Simulation summary

ScSnNbO6 in Pbca
functional: r²SCAN
total moment μ_tot: 0.00 μB per formula unit

Fe3GaSi2 in P6/mmm
functional: HSE03
total moment μ_tot: 0.00 μB per formula unit